DFT results

NdO12P4Tl (P2_1/c); r2SCAN; average net Bader charge per Tl atom 0.86 e; average net Bader charge per Nd atom 2.41 e; average net Bader charge per P atom 3.87 e; average net Bader charge per O atom -1.56 e
intermetallic Ca2Au4InAl3 (P-4m2); r2SCAN; average net Bader charge per Ca atom 1.46 e; average net Bader charge per Au atom -1.98 e; average net Bader charge per In atom 0.32 e; average net Bader charge per Al atom 1.56 e
BaNi2In8O15 (Cmc21); r²SCAN+U; average net Bader charge per Ba atom 1.65 e; average net Bader charge per Ni atom 1.29 e; average net Bader charge per In atom 1.93 e; average net Bader charge per O atom -1.31 e
Hf6O (P-31m); r2SCAN; average net Bader charge per Hf atom 0.25 e; average net Bader charge per O atom -1.52 e
MnScInF6 (manganese scandium indium fluoride) (P312); r²SCAN+U; average net Bader charge per Mn atom 1.65 e; average net Bader charge per Sc atom 2.24 e; average net Bader charge per In atom 0.98 e; average net Bader charge per F atom -0.81 e
V6NiGa (Pm-3); r2SCAN; average net Bader charge per V atom 0.44 e; average net Bader charge per Ni atom -1.44 e; average net Bader charge per Ga atom -1.20 e
Ba2MgRe2N6 (barium magnesium rhenium nitride) (R-3m); r2SCAN; average net Bader charge per Ba atom 1.55 e; average net Bader charge per Mg atom 1.75 e; average net Bader charge per Re atom 1.66 e; average net Bader charge per N atom -1.36 e
intermetallic Nb4MoFe (P4/mmm); r2SCAN; average net Bader charge per Nb atom 0.34 e; average net Bader charge per Mo atom -0.60 e; average net Bader charge per Fe atom -0.77 e
CuNiS4Sb (Imma); r2SCAN; average net Bader charge per Cu atom 0.60 e; average net Bader charge per Ni atom 0.86 e; average net Bader charge per Sb atom 1.65 e; average net Bader charge per S atom -0.78 e
AsF6K (R-3); r2SCAN; average net Bader charge per K atom 0.93 e; average net Bader charge per As atom 3.27 e; average net Bader charge per F atom -0.70 e
La2RhSi (lanthanum rhodium silicide) (R3m); r²SCAN+rVV10; average net Bader charge per La atom 1.01 e; average net Bader charge per Rh atom -1.38 e; average net Bader charge per Si atom -0.64 e
BClH5N (Cmc2_1); r²SCAN+rVV10; average net Bader charge per N atom -1.34 e; average net Bader charge per H atom 0.01 e; average net Bader charge per B atom 2.00 e; average net Bader charge per Cl atom -0.73 e
Cu6F11O (P1); r2SCAN; average net Bader charge per Cu atom 1.45 e; average net Bader charge per O atom -0.93 e; average net Bader charge per F atom -0.70 e
C8H8CuN6O4 (P2_1/c); r²SCAN+rVV10; average net Bader charge per Cu atom 1.12 e; average net Bader charge per C atom 0.86 e; average net Bader charge per O atom -0.85 e; average net Bader charge per N atom -0.99 e; average net Bader charge per H atom 0.17 e
intermetallic Hf3Zn11 (Immm); r2SCAN; average net Bader charge per Hf atom 1.51 e; average net Bader charge per Zn atom -0.41 e
Y4Rh3Ga16 (P4/mmm); r2SCAN; average net Bader charge per Y atom 1.56 e; average net Bader charge per Rh atom -1.05 e; average net Bader charge per Ga atom -0.19 e